[DFT (r2SCAN)] Pd4Pt2Bi [C2/m]: E_above_hull = 16 meV atom⁻¹, cohesive energy of the solid = 4.43 eV per atom, density of states at the Fermi energy = 0.89 per eV per atom, Sommerfeld parameter γ from the bare DOS at EF = 14.77 mJ/(mol K²), volumetric mass density = 14.97 g/cm^3, ΔEf with SOC = -0.099 eV per atom
[ab initio molecular dynamics (r2SCAN+rVV10, at a learned potential's melting point)] La4Ge3 [I-43d]: melting enthalpy ΔHm from first-principles molecular dynamics = 205.8 kJ/mol, ΔV_fus/V_solid = 2.9 %, mean atomic volume of the crystal at the computed melting point from first-principles molecular dynamics = 31.38 Å³/atom, AIMD liquid density at the calculated melting point = 5.68 g/cm^3, average atomic diffusion coefficient in the melt at the calculated melting point (AIMD) = 2.9 10⁻⁵ cm²/s, AIMD density of states at the Fermi level of the liquid at the calculated melting point = 0.84 per eV and atom
[DFT (r2SCAN)] half-Heusler LuNiBi: vib. entropy (50 K) = 15.0 J/(mol K), vib. entropy (100 K) = 45.9 J/(mol K), vib. entropy (200 K) = 90.3 J/(mol K), vib. entropy (298 K) = 118.8 J/(mol K), vib. entropy (600 K) = 170.1 J/(mol K), vib. entropy (1000 K) = 208.2 J/(mol K)
[DFT (r2SCAN)] Ca4ZnIn3 [P4/mmm]: E_above_hull = 21 meV atom⁻¹, cohesive energy of the solid = 2.62 eV per atom, density of states at the Fermi energy = 0.42 per eV per atom, Sommerfeld parameter γ from the bare DOS at EF = 7.92 mJ/(mol K²), volumetric mass density = 4.33 g/cm^3
[PBEsol+DMFT] Ag2Ni3As [R-3m]: electronic specific heat coefficient = 18.624 mJ/(mol K²)
[DFT (r2SCAN)] orthorhombic Ba2TmCu3O7: E_above_hull = 14 meV atom⁻¹, density of states at the Fermi energy = 0.19 per eV per atom, Sommerfeld parameter γ from the bare DOS at EF = 5.9 mJ/(mol K²), volumetric mass density = 7.29 g/cm^3, total moment (4f moments not included) = 0.00 μB per formula unit
[r2SCAN+rVV10, harmonic, at constant volume] AgIn3Sb2Te2 [P-4m2]: harmonic vibrational heat capacity at 298 K calculated with r2SCAN = 193.6 J/(mol K)
[PBEsol+DMFT] TiMnCoGa [F-43m], -2.4% biaxial strain in the (001) plane, other dimensions held: electronic specific heat coefficient = 40.64 mJ/(mol K²)
[DFT (r2SCAN)] YPd3B [P4mm]: E_above_hull = 67 meV atom⁻¹, cohesive energy of the solid = 5.23 eV per atom, density of states at the Fermi energy = 0.20 per eV per atom, Sommerfeld parameter γ from the bare DOS at EF = 2.30 mJ/(mol K²), volumetric mass density = 8.92 g/cm^3
[PBEsol+DMFT] Sc3Ti3P2As3Sb [Cm], on the lattice of Y3Sc3P2As3Sb: electronic specific heat coefficient = 23.35 mJ/(mol K²)
[r2SCAN+rVV10] CsCuAm2Se4 [Cmcm]: E_above_hull = 0.0 meV atom⁻¹, cohesive energy of the solid = 4.16 eV per atom, density of states at the Fermi energy = 0.62 per eV per atom, Sommerfeld parameter γ from the bare DOS at EF = 11.76 mJ/(mol K²), volumetric mass density = 7.40 g/cm^3, ΔEf with SOC = -1.554 eV per atom
[r2SCAN+U, harmonic] Li4MoO5 [C2/c]: r2SCAN+U vibrational entropy S_vib at 298 K = 152 J/(mol K), minimum phonon frequency over cell-doubling q-points calculated with r2SCAN+U (negative values indicate imaginary modes) = 65 cm⁻¹, r2SCAN+U top-to-bottom frequency ratio of the first phonon gap (1 if gapless) = 1.01, ω_max(Γ) (r2SCAN+U, no LO-TO splitting) = 839 cm⁻¹, wavenumber of the largest imaginary mode at the r²SCAN+U level (written as negative, 0 if absent) = 0 cm⁻¹, r2SCAN+U frequency of the lowest zone-center optical mode (imaginary reported as negative) = 113 cm⁻¹
[DFT (r2SCAN)] Sr2NiPd4Ga3 [P-4m2]: E_above_hull = 104 meV atom⁻¹, cohesive energy of the solid = 3.93 eV per atom, density of states at the Fermi energy = 0.59 per eV per atom, Sommerfeld parameter γ from the bare DOS at EF = 13.9 mJ/(mol K²), volumetric mass density = 7.49 g/cm^3
[DFT (r2SCAN)] TiAg2 [P6/mmm]: E_above_hull = 151 meV atom⁻¹, cohesive energy of the solid = 3.36 eV per atom, density of states at the Fermi energy = 0.76 per eV per atom, Sommerfeld parameter γ from the bare DOS at EF = 5.34 mJ/(mol K²), volumetric mass density = 8.62 g/cm^3
[DFT (r2SCAN)] CaZn3Si2 [C2/m]: E_above_hull = 99 meV atom⁻¹, cohesive energy of the solid = 2.85 eV per atom, density of states at the Fermi energy = 0.19 per eV per atom, Sommerfeld parameter γ from the bare DOS at EF = 2.70 mJ/(mol K²), volumetric mass density = 4.55 g/cm^3
[DFT (r2SCAN)] In2Se5 [I4/m]: frequency of the lowest Γ-point optical mode (negative values denote imaginary frequencies) = 52.40 cm⁻¹, αV/3 (300 K) = 11.64 ppm/K, linear thermal expansion coefficient perpendicular to the c axis at room temperature = 12.81 ppm/K, linear thermal expansion coefficient parallel to the c axis at room temperature = 9.287 ppm/K, average Grüneisen parameter at room temperature = 0.520, heat capacity at room temperature under constant pressure = 168.98 J/(mol K)